Simulation summary

| compound | symmetry | functional | result |
|---|---|---|---|
| cubic ordered CdTe₀.₇₅Se₀.₂₅ | P4̄3m | r2SCAN+rVV10 | average linear coefficient of thermal expansion (CTE) at 100 K 1.9 10⁻⁶/K; average linear coefficient of thermal expansion (CTE) at 200 K 4.0 10⁻⁶/K; average linear coefficient of thermal expansion (CTE) at 300 K 4.4 10⁻⁶/K; average linear coefficient of thermal expansion (CTE) at 400 K 4.6 10⁻⁶/K; average linear coefficient of thermal expansion (CTE) at 500 K 4.7 10⁻⁶/K; average linear coefficient of thermal expansion (CTE) at 700 K 4.7 10⁻⁶/K |
| orthorhombic strontium metavanadate | Pnma | DFT (r2SCAN) | average linear coefficient of thermal expansion (CTE) at 1000 K 12.8 10⁻⁶/K |
| cubic Ni₂SiZn₃ | Fd3̄m | DFT (r2SCAN) | average linear coefficient of thermal expansion (CTE) at 100 K 9.0 10⁻⁶/K; average linear coefficient of thermal expansion (CTE) at 200 K 12.9 10⁻⁶/K; average linear coefficient of thermal expansion (CTE) at 300 K 14.0 10⁻⁶/K; average linear coefficient of thermal expansion (CTE) at 400 K 14.5 10⁻⁶/K; average linear coefficient of thermal expansion (CTE) at 500 K 14.8 10⁻⁶/K; average linear coefficient of thermal expansion (CTE) at 700 K 15.0 10⁻⁶/K |
| hexagonal dilithium peroxide | P6₃/mmc | DFT (r2SCAN) | average linear coefficient of thermal expansion (CTE) at 100 K 9.0 10⁻⁶/K; average linear coefficient of thermal expansion (CTE) at 200 K 21.0 10⁻⁶/K; average linear coefficient of thermal expansion (CTE) at 300 K 26.0 10⁻⁶/K; average linear coefficient of thermal expansion (CTE) at 400 K 29.0 10⁻⁶/K; average linear coefficient of thermal expansion (CTE) at 500 K 30.0 10⁻⁶/K |
| G-phase Ni₁₆Si₇Ta₆ | - | DFT (r2SCAN) | average linear coefficient of thermal expansion (CTE) at 1000 K 9.2 10⁻⁶/K; average linear coefficient of thermal expansion (CTE) at 1300 K 9.3 10⁻⁶/K |
| jacobsite (manganous ferrite) | - | r2SCAN+U | average linear coefficient of thermal expansion (CTE) at 1000 K 8.3 10⁻⁶/K; average linear coefficient of thermal expansion (CTE) at 1300 K 8.4 10⁻⁶/K |